Computed values

formula, symmetry, case, theory, remark, result
SnPtO4, I41md, "Fe substituting for Pt, 25% Fe", PBEsol+SOC, "doubtful: the moment doesn't fit the electron count, so bands are partly filled on this k-mesh", "net spin moment of the cell 2.611 μB; largest spin moment on one atom 2.286 μB; largest orbital moment on one atom, in size 0.094 μB"
trigonal C1 Nb1 Zr1, P-3m1, periodic 4/4 multilayer, r2SCAN meta-GGA, -, volume 16 Å³/atom
3R-niobium disulphide, R3m, -, rVV10, -, density of states within about 0.4 eV of the Fermi level 0.733 states/eV per atom; shear modulus (Hill average) 24.95 GPa; Young's modulus (Hill average) 64.44 GPa; elastic constant C11 166.0 GPa; elastic constant C12 62.85 GPa; elastic constant C13 12.04 GPa
MgRuO4, P2/c, "(110) surface, ending in 4 O over Mg2Ru2", r2SCAN meta-GGA, -, work function 5.9 eV
Ag6In5Ga, Immm, -, r2SCAN meta-GGA, -, "electrons per atom (filled shells, Ag 4d) 9.8; band centre from the Fermi level (filled shells, Ag 4d) -5.18 eV; electrons per atom (filled shells, In 5s) 1.2; band centre from the Fermi level (filled shells, In 5s) -5.65 eV; electrons per atom (filled shells, In 5p) 2.3; band centre from the Fermi level (filled shells, In 5p) -3.66 eV"
rhombohedral Ca2 N1 Na1, R3m, -, "r2SCAN, from the Fermi surface", -, mean plasma frequency 3.72 eV
tetragonal Mn3 Sc2 Ta1, P4/mmm, -, DFT (PBEsol), doubtful, magnetic moment 0.6 μB/atom
tetragonal In1 Lu2 Pd2, P4/mbm, -, r2SCAN meta-GGA, -, states at the Fermi level 0.45 per eV per atom
tetragonal Co1 La1 Ta1, P4/nmm, -, r2SCAN meta-GGA, -, unscreened plasma energy of free electrons 4.76 eV; least unscreened plasma energy over polarisations 4.59 eV; lowest plasmon 13.61 eV; sunlight absorbed by an opaque piece 44 %; daylight through a 10 nm film 20 %; width of hyperbolic range 0.00 eV
monoclinic La8 Sb3 Si3, C2, -, r2SCAN+rVV10, -, states at the Fermi level 0.99 per eV per atom
P6_3/mmc AgAlO2 (10-10) covered by P4mm BaTiO3 (110), -, -, r2SCAN+rVV10 with HSE06 band edges, -, valence offset (film less substrate) -1.56 eV; conduction offset (film less substrate) -1.15 eV
trigonal Cs3 Na1 O8 Os2, P-3m1, -, r2SCAN shifted to the HSE06 gap, -, refractive index at long wavelengths 1.85; electronic permittivity 3.42; refractive index at 589 nm 1.93; birefringence at long wavelengths 0.054; birefringence at 589 nm 0.058; onset of direct absorption at 1 per μm 2.53 eV